Simulation summary

* MgRhSb (F-43m, #216): PET-OMat-S (machine-learned potential) volume of the conventional unit cell 244.3 Å³, number of formula units Z 4
* LaCo2Ga5 (Immm, #71): SG4 unit cell volume (Z = 2) 262.2 Å³, volume per atom 16.39 Å³
* NaCaSbCl6 (P312, #149): DFT-PBEsol unit cell volume (Z = 1) 248.6 Å³
* Heusler Ni2NbGa: BEEF-vdW volume of the unit cell 217.6 Å³, number of formula units Z 4
* InS (I4/mmm, #139): r2SCAN+rVV10 cell volume V 175.9 Å³, number of formula units Z 4, volume per atom 21.99 Å³
* CaZrIr2 (P4/mmm, #123): r2SCAN+SOC volume of the unit cell 75.30 Å³, number of atoms in the cell 4
* La2ScS3 (Immm, #71): SevenNet-l3i5 (machine-learned potential) unit cell volume 272.8 Å³, number of atoms in the cell 12
* CdSnSi2O7 (C2): MACE-MPA-0 (machine-learned potential) unit cell volume (22 atoms) 272.0 Å³, volume per atom 12.37 Å³
* CrFe5Pd (R3m): DFT (r2SCAN) (remark: doubtful) volume of the unit cell (hexagonal axes) 266.9 Å³, number of formula units Z 3, volume per atom 12.71 Å³
* CsMgPuF6 (Imma, #74): DFT (r2SCAN) volume of the unit cell 607.7 Å³, number of atoms in the cell 36
* NiAs-type CuSn: DFT (r2SCAN) unit cell volume 74.36 Å³, number of atoms in the cell 4
* Cr2H(NH2)5 (P1, #1): DFT (r2SCAN) unit cell volume 157.3 Å³, number of atoms in the cell 18, volume per atom 8.740 Å³
* Au5Ag (P-6m2, #187): hybrid DFT (HSE06) unit cell volume (Z = 1) 105.9 Å³
* B2 HfOs: DFT (r2SCAN) cell volume 34.14 Å³, number of formula units Z 1
* GdNb3Te6 (Cm, #8): DFT (r2SCAN) unit cell volume 580.6 Å³, number of atoms in the cell 20
* ordered Si0.5Sn0.5 (Pmma, #51): DFT (LDA) volume of the unit cell 104.0 Å³, number of atoms in the cell 4
* stannite Cu2HgSiTe4 (I-42m): AM05 unit cell volume 450.7 Å³, number of formula units Z 2
* InGa3NAs3 (Pmm2, #25): PET-OMAD-S (machine-learned potential) unit cell volume (8 atoms) 164.9 Å³
* Zr4WGe3 (I4/mcm, #140): PET-OMat-S (machine-learned potential) conventional cell volume 594.6 Å³, number of formula units Z 4, volume per atom 18.58 Å³
* LiAg3Rh2O6 (C2/m, #12): MACE-MPA-0 (machine-learned potential) unit cell volume (24 atoms) 309.0 Å³
* PdPt3 (Pm-3m, #221): DFT-PBEsol unit cell volume (4 atoms) 59.45 Å³, volume per atom 14.86 Å³
* WC (P63mc): DFT-PBEsol volume of the conventional unit cell 149.9 Å³, number of formula units Z 6, volume per atom 12.49 Å³
* K2Fe3CuAs4 (Ibam, #72): r2SCAN+rVV10 cell volume 837.2 Å³, number of formula units Z 4
* HfZr2TiO8 (I-42m, #121): PBEsol+U unit cell volume 261.7 Å³, number of formula units Z 2